Simulation summary

[DFT (PBE)] L10 NiPt [P4/mmm]: volume of the unit cell (Z = 1) = 26.84 Å³
[DFT (PBEsol)] Zr6C [#162]: volume of the unit cell (7 atoms) = 143.1 Å³
[r2SCAN+rVV10] Sr2Sb [#139]: volume of the unit cell = 445.1 Å³, number of formula units Z = 4
[PET-MAD-S 1.6 (machine-learned potential)] Li4Sr4BiSb3 [#107]: volume of the unit cell (Z = 2) = 673.9 Å³
[DFT (PBEsol)] In5GaSe8 [#82]: volume of the unit cell (28 atoms) = 730.5 Å³
[r2SCAN meta-GGA] NaBe2Ni7ScAl12O36 [#174]: volume of the unit cell = 546.3 Å³, number of atoms in the cell = 59
[DFT (PBEsol)] Ta3Nb2 [I4/mmm]: volume of the unit cell = 176.1 Å³, number of formula units Z = 2
[r2SCAN meta-GGA] Mg4Zn5 [I4/mmm]: volume of the unit cell = 310.7 Å³, number of atoms in the cell = 18
[MS-B86bl] La3FeBi [#160]: volume of the unit cell (hexagonal axes) = 436.6 Å³, number of formula units Z = 3
[r2SCAN+rVV10] MgScSbO5 [P21/c]: volume of the unit cell = 349.4 Å³, number of atoms in the cell = 32, volume per atom = 10.92 Å³
[BEEF-vdW] Ir2SnPb [#38]: volume of the unit cell (Z = 2) = 169.5 Å³
[HSE12s] InAl3PSb3 [R3m]: volume of the unit cell (hexagonal axes) = 678.7 Å³, number of formula units Z = 3, volume per atom = 28.28 Å³
[r2SCAN meta-GGA] InOF (indium oxyfluoride) [#14]: volume of the unit cell = 150.9 Å³, number of atoms in the cell = 12, volume per atom = 12.58 Å³
[DFT (PBE)] GeBiGaTe4 [#119]: volume of the unit cell = 448.3 Å³, number of formula units Z = 2
[r2SCAN meta-GGA] GeSiO4 [#14]: volume of the unit cell = 102.5 Å³, number of formula units Z = 2
[PET-OMat-S (machine-learned potential)] TaNi [#129]: volume of the unit cell (4 atoms) = 58.14 Å³
[r2SCANh] Li4PbO4 [P-43m]: volume of the unit cell (Z = 1) = 95.04 Å³
[DFT (PBEsol)] YNbSi [#139]: volume of the unit cell = 240.4 Å³, number of atoms in the cell = 12
[SevenNet-0 (machine-learned potential)] Pb4SeTe3 [#123]: volume of the unit cell = 273.1 Å³, number of atoms in the cell = 8, volume per atom = 34.13 Å³
[PET-MAD-S 1.6+D3(BJ) (machine-learned potential)] hexagonal cadmium sulfide: volume of the unit cell = 99.88 Å³, number of formula units Z = 2, volume per atom = 24.97 Å³
[DFT (PBEsol)] FrCuF3 [#140]: volume of the unit cell (20 atoms) = 343.8 Å³
[PET-OMat-S (machine-learned potential)] BaLa2MgS5 [#140]: volume of the unit cell = 905.3 Å³, number of atoms in the cell = 36
[SevenNet-l3i5 (machine-learned potential)] AlBiO4 [#65]: volume of the unit cell = 140.0 Å³, number of formula units Z = 2
[PET-OMat-S (machine-learned potential)] Nb (niobium) [#225]: volume of the unit cell = 75.78 Å³, number of atoms in the cell = 4, volume per atom = 18.95 Å³